First-principles data

Sr3Au6Ge2Si (P-3m1) was studied in r²SCAN, where its mean Sr Bader volume equals 20.0 Å³, its mean Au Bader volume equals 28.1 Å³, its mean Ge Bader volume equals 29.3 Å³ and its mean Si Bader volume equals 10.5 Å³. monoclinic LaAlSe3 (C2/m, no. 12) was studied in r2SCAN+rVV10, where its mean La Bader volume equals 22.4 Å³, its mean Al Bader volume equals 6.2 Å³ and its mean Se Bader volume equals 34.1 Å³. orthorhombic Pr2ZrS5 (Pnma, no. 62) was studied in r²SCAN, where its mean Pr Bader volume equals 18.8 Å³, its mean Zr Bader volume equals 12.6 Å³ and its mean S Bader volume equals 25.0 Å³. Within r²SCAN, NaBi2IrO6 (P21/c) is found to have a mean Na Bader volume of 8.0 Å³, a mean Bi Bader volume of 18.6 Å³, a mean Ir Bader volume of 11.3 Å³ and a mean O Bader volume of 13.3 Å³. Within r²SCAN, pyrochlore cadmium pyroantimonate is found to have a mean Cd Bader volume of 14.6 Å³, a mean Sb Bader volume of 8.7 Å³ and a mean O Bader volume of 12.9 Å³. trigonal Ba2Cd2O2SeS (P3m1, no. 156) was studied in r2SCAN+rVV10, where its mean Ba Bader volume equals 26.5 Å³, its mean Cd Bader volume equals 20.6 Å³, its mean O Bader volume equals 18.1 Å³, its mean Se Bader volume equals 33.4 Å³ and its mean S Bader volume equals 30.0 Å³. Within r2SCAN+rVV10, tetragonal AgAlCl4 (silver tetrachloroaluminate) (I-4, no. 82) is found to have a mean Ag Bader volume of 23.5 Å³, a mean Al Bader volume of 4.5 Å³ and a mean Cl Bader volume of 32.8 Å³. Within r²SCAN, rhombohedral Ca3Y (R-3m, no. 166) is found to have a mean Ca Bader volume of 32.8 Å³ and a mean Y Bader volume of 60.4 Å³.